First-principles data

orthorhombic CeYbPo3 [Cmcm] was studied in r2SCAN+rVV10, where its total magnetic moment per atom equals 0.00 μ_B/atom. Within r2SCAN, a (10-11)-oriented surface of rhombohedral Y3As5O12 [R3] (remark: perhaps lowered by a distortion) is found to have an E_surf of 0.76 J m-2. rhombohedral Sc2InTe [R-3m] was studied in MACE-MPA-0 (machine-learned potential), where its lowest zone-centre optic mode frequency (negative when imaginary) equals 97.66 cm-1. Within LDA, monoclinic Hg3SSeTe [Cm] is found to have a Hill-averaged shear modulus GH of 14.93 GPa, a modulus of elasticity (Hill average) of 41.09 GPa, a ν (Hill average) of 0.376, a vL (polycrystal) of 3.048 km s⁻¹, a transverse sound velocity vt of the polycrystalline aggregate of 1.358 km s⁻¹ and a Debye temperature from elastic constants of 148.9 K. Within r2SCAN+rVV10, I-42d ZnSiAs2(110) on top of P-4m2 Ga2AsP(112) [zincblende (110)], fit 2 is found to have a work of separation W_sep of 1.81 J m-2, a shortest interatomic distance across the interface of 2.30 Å and an interface dipole Δ of 0.03 eV. Within r2SCAN, hexagonal YMgPd [P-62m] is found to have a ΔEf of -0.69 eV per atom. A substitutional In dopant (In_Co) in cubic Co [Fm-3m] (1 out of 27) was studied in r2SCAN, where its substitution energy equals 1.17 eV. Zn3BeS4 [P-43m] was studied in r2SCAN, where its mean atomic volume equals 18.2 Å³ per atom. Within r2SCAN, Li5AgCu4 [Cmmm] (-2.25% uniaxial strain along [100], other dimensions held) is found to have a lowest zone-centre optic mode frequency (negative when imaginary) of 56.56 cm-1. GdAl22O34 [P-1] was studied in HSE06, where its computed band gap equals 1.49 eV. orthorhombic Ca5TaN5 [Pbcm] (at T = 600 K) was studied in r2SCAN, where its cubic anharmonicity of the forces at classical thermal amplitudes as a percentage of the harmonic term equals 20, its percentage share of four-phonon interactions in the scattering of heat-conducting phonons equals 8 and its Wigner coherence term as a percentage of total κL equals 30. Within r2SCAN, cubic ZrFe4Au [F-43m] is found to have a computed band gap of 0.00 eV.